Calculated properties

We ran DFT (PBEsol) on Zn2CdTe3 (space group Cmc2_1) and found that its volume of the unit cell is 718.1 Å³, its number of atoms in the cell is 24 and its volume per atom is 29.92 Å³.
When RhCo (space group R-3m) is calculated with DFT (PBE), the unit cell volume (hexagonal axes) is 77.15 Å³ and the number of formula units Z is 3.
When CaAu2AgZn2 (space group P-3m1) is calculated with BEEF-vdW, the unit cell volume (Z = 1) is 122.1 Å³ and the volume per atom is 20.35 Å³.
We ran DFT (r2SCAN) on PtSnTe (space group Pca2_1) and found that its volume of the unit cell (12 atoms) is 280.4 Å³.
We ran DFT (PBEsol) on ordered GaAs0.25P0.75 (space group I-42m) and found that its volume of the conventional unit cell (16 atoms) is 331.3 Å³.
When fcc Ni is calculated with DFT (PBE), the unit-cell volume (4 atoms) is 43.54 Å³.
When LaAuO3 (space group P2_1/c) is calculated with DFT (r2SCAN), the cell volume (20 atoms) is 301.4 Å³.
We ran DFT (r2SCAN) on Ni4Zn2AlGe (space group Pmmm) and found that its unit cell volume is 94.08 Å³ and its number of formula units Z is 1.
We ran r2SCAN+rVV10 on KMgPO4·6H2O (space group P2_1) and found that its unit cell volume (Z = 2) is 453.0 Å³ and its volume per atom is 9.060 Å³.
When SrPtTeO6 (space group P312) is calculated with DFT (LDA), the unit cell volume is 122.3 Å³, the number of formula units Z is 1 and the volume per atom is 13.58 Å³.
We ran r2SCAN+rVV10 on LuCI (space group C2/m) and found that its cell volume V is 275.3 Å³ and its number of atoms in the cell is 12.
We ran DFT (r2SCAN) on NbFe6Ge6 (space group P6/mmm) and found that its volume of the conventional unit cell is 176.9 Å³, its number of atoms in the cell is 13 and its volume per atom is 13.61 Å³.
We ran revPBE on TiO2 (space group Pnma) and found that its unit cell volume is 205.5 Å³, its number of formula units Z is 4 and its volume per atom is 17.12 Å³.
When BeMg3O4 (space group I-42m) is calculated with DFT (r2SCAN), the unit cell volume (16 atoms) is 166.7 Å³ and the volume per atom is 10.42 Å³.
We ran PET-MAD-S 1.6 (machine-learned potential) on Sn3GeSi2 (space group P-1) and found that its volume of the unit cell (12 atoms) is 329.2 Å³ and its volume per atom is 27.43 Å³.
We ran mBEEF on CdHg3Se4 (space group Pm-3m) and found that its volume of the unit cell is 188.4 Å³ and its number of formula units Z is 1.